First-principles data

| Crystal | Space group | Method | Bulk modulus B0 [GPa] |
|---|---|---|---|
| Sr₄SbNTe | Cmcm, #63 | r²SCAN+rVV10 | 44 |